DFT results

1. MgZr2Pt (P4mm): r2SCAN states at Fermi level with spin-orbit coupling 0.47 per eV per atom, cohesive energy with spin-orbit coupling 5.05 eV/atom